SrSc2(SeO3)4 in P-1, La on Sr's site / HSE06 / (-/+) CTL above the VBM 3.43 eV / (-/+) CTL below the CBM 2.20 eV / (3-/-) CTL above the VBM 4.07 eV / (3-/-) CTL below the CBM 1.55 eV
Sn3Si4Ge7 in #160, R3m chemical order, 43% hetero-pairs / PET-OMat-S (machine-learned potential) / formation energy from the elements 0.09 eV atom⁻¹
Ge2V2O7 in #15 / r²SCAN+U and HSE06 / strongest IR peak position 715 cm-1 / IR intensity of the most intense mode 1592 km/mol / total integrated IR intensity 8569 km/mol / maximum polar-mode LO frequency ωLO 956 cm-1
C32H28Cl4CuN6O2 in P-1 / r²SCAN+rVV10 / μ_0M_s 0.015 T
Y4SiI5 in #12 / r²SCAN+rVV10 / plasma frequency 1.88 eV / Fermi-surface rms average of vF 3.50 ×10⁵ m/s / ρ·λ 53.1 ×10⁻¹⁶ Ω m² / ωp,min 0.76 eV / plasma frequency along the direction where it is highest 3.02 eV / ρλ product along the best axis 21.9 ×10⁻¹⁶ Ω m²
LaPtAs in #109 / r2SCAN / total DOS at the Fermi energy calculated with SOC 0.41 per eV per atom
Li4Dy3TmTe8 in #166 / HSE06 (remark: 4f levels left out) / calculated energy gap including spin-orbit interaction 1.25 eV
Sr3Cu2O5 in #71, (110) face, terminated by half a layer of O, with Sr3Cu2O3 beneath / r2SCAN / outward relaxation of surface O atoms relative to the slab center -0.34 angstrom
Sr3Ga2P4 in #58 / r²SCAN+rVV10 shifted to the HSE06 gap / n∞ 2.90 / high-frequency dielectric constant 8.43 / real part of the complex refractive index at 589 nm 3.26 / Δn(λ → ∞) 0.146 / birefringence Δn at 589 nm 0.403 / direct-transition absorption onset at α = 1 × 10⁴ cm⁻¹ 1.46 eV
LiPdRhO4 in #74 / r2SCAN / valence-band separation Ev1 − Ev2 0.15 eV
Y6Fe in Pnma / r2SCAN / Y 4d PDOS at EF (states/eV/Y atom) 0.73 / Fe 3d PDOS at EF (states/eV/Fe atom) 0.24
RuBeSi in #43, temperature: 300 / r2SCAN / largest eigenvalue of κ_lat (r2SCAN, phonon BTE, T = 300 K) 27.60 W/(m K) / direction-averaged phonon thermal conductivity of the isotopically pure crystal at 300 K from the Boltzmann transport equation with r2SCAN 25.75 W/(m K) / four-phonon contribution to the total scattering rate of heat-carrying phonons at 300 K (BTE, r2SCAN) 2.0 % / r2SCAN BTE mean free path Λ50 at 50% thermal conductivity accumulation at 300 K 66.6 nm / lattice thermal conductivity κa at 300 K from r2SCAN BTE calculations 27.60 W/(m K) / κL along b at 300 K (r2SCAN, phonon BTE) 24.29 W/(m K)
TiAsS in #71 / r2SCAN / real part of the relative permittivity at 633 nm 8.3 / imaginary dielectric function ε2(633 nm) 27
ZrVB2 in #38 / r2SCAN / CIELAB lightness 76 / CIE 1976 a* coordinate 1 / b* (CIELAB color) 3 / chroma (C*ab) 4
Cr2MoRh6Pt3 in #12 / HSE06 / formation energy from the elements -0.29 eV atom⁻¹
K2ZrO3 in Pnma / r2SCAN / formation energy from the elements -2.70 eV atom⁻¹